Calculated properties

| formula | symmetry | theory | result |
|---|---|---|---|
| Br5ClRb2Zr | I4mm, No. 107 | HSE06 | unit-cell volume 634.5 Å³; number of atoms in the cell 18 |
| B3Ga2P6Sc | P3m1, No. 156 | PBE | conventional cell volume 197.6 Å³; number of formula units Z 1 |
| lead yttrium bismuth selenide (Pb3YBiSe3) | Pm-3m, No. 221 | r2SCAN+rVV10 | unit-cell volume 236.4 Å³; number of atoms in the cell 8 |
| CoAl2Si | Pnma | r2SCAN | conventional cell volume (16 atoms) 216.5 Å³ |
| B2NSb | R3m | PBEsol | cell volume V (hexagonal axes) 142.2 Å³; number of formula units Z 3; volume per atom 11.85 Å³ |
| Cu11MnO16P3Si | P1, No. 1 | r2SCANh | volume of the unit cell 366.7 Å³; number of atoms in the cell 32; volume per atom 11.46 Å³ |
| DyMgO6SbSr | F-43m, No. 216 | SevenNet-0 (machine-learned potential) | volume of the conventional unit cell 575.9 Å³; number of formula units Z 4 |
| Cu6H2NiOs6Ru3Zn2 | P3m1, No. 156 | r2SCAN | unit cell volume (Z = 1) 241.4 Å³ |
| Zr2Ta2C3 | R-3m | r2SCAN | unit cell volume (hexagonal axes, 21 atoms) 281.2 Å³ |
| hafnium niobium sulfide (HfNbS4) | P-4m2, No. 115 | MACE-MPA-0 (machine-learned potential) | volume of the conventional unit cell 117.3 Å³; number of atoms in the cell 6 |
| Ca3MgCdAl intermetallic | I4/mmm, No. 139 | r2SCAN+SOC | volume of the conventional unit cell 671.2 Å³; number of atoms in the cell 24; volume per atom 27.97 Å³ |
| Cl5H2In | P1, No. 1 | rev-vdW-DF2 | volume of the conventional unit cell 189.9 Å³; number of atoms in the cell 8 |
| Sr2Ca intermetallic | I4/mmm, No. 139 | r2SCAN | unit cell volume 311.9 Å³; number of formula units Z 2; volume per atom 51.99 Å³ |
| SrPtSiO5 | C2/c | r2SCAN | unit-cell volume (32 atoms) 394.9 Å³ |
| titanium platinum selenide (TiPt2Se6) | P-3m1, No. 164 | GFN1-xTB (tight binding) | cell volume V (Z = 1) 168.3 Å³ |
| strontium lanthanum scandium oxide (SrLaScO4) | I4mm, No. 107 | WC | unit cell volume (Z = 2) 201.3 Å³; volume per atom 14.38 Å³ |
| hafnium zirconium nitride (Hf4Zr4N) | P3m1, No. 156 | r2SCAN | volume of the unit cell 187.2 Å³; number of formula units Z 1; volume per atom 20.80 Å³ |
| indium aluminum antimonide (In2AlSb3) | I-4m2, No. 119 | PBE | conventional cell volume (12 atoms) 411.4 Å³ |
| V2W2CN3 | Pmm2 | SOGGA | unit cell volume 74.59 Å³; number of formula units Z 1 |
| Ni4Ga3Sn2 | I4/mmm | PBEsol | unit cell volume 262.1 Å³; number of formula units Z 2 |
| RbTl2IrBr6 | Pmmn | r2SCAN+rVV10 | unit cell volume 726.4 Å³; number of formula units Z 2 |
| AlGaPo4Sr | I222, No. 23 | r2SCAN | conventional cell volume (14 atoms) 508.0 Å³ |
| Fe3Co2 intermetallic | R-3m, No. 166 | r2SCAN | conventional cell volume (hexagonal axes) 171.6 Å³; number of atoms in the cell 15 |
| iron tin carbide (Fe3SnC) | Pm-3m, No. 221 | PBEsol | cell volume V (5 atoms) 54.10 Å³ |
| Al3As3Ga2P2 | R3m, No. 160 | GFN1-xTB (tight binding) | volume of the unit cell (hexagonal axes) 664.9 Å³; number of atoms in the cell 30 |
| gallium nitride | P-6m2, No. 187 | PBEsol | conventional cell volume (2 atoms) 19.92 Å³ |
| famatinite-type As4GaIn3 | I-42m, No. 121 | PBEsol | cell volume V (16 atoms) 427.2 Å³; volume per atom 26.70 Å³ |
| NiCo2Ir2ZnGa2 | P4mm | r2SCAN | unit cell volume (Z = 1) 99.75 Å³ |
| H6Rb2Si | Fm-3m, No. 225 | LDA | unit cell volume 476.9 Å³; number of atoms in the cell 36; volume per atom 13.25 Å³ |
| Fe3CoPtNi7 intermetallic | Pmmm, No. 47 | SevenNet-0 (machine-learned potential) | conventional cell volume (Z = 1) 137.1 Å³ |
| YAg2Al3 intermetallic | P6/mmm, No. 191 | r2SCAN | unit cell volume 111.8 Å³; number of atoms in the cell 6 |
| LiTaWO6 | Ima2 | r2SCAN | cell volume V (Z = 4) 562.7 Å³; volume per atom 15.63 Å³ |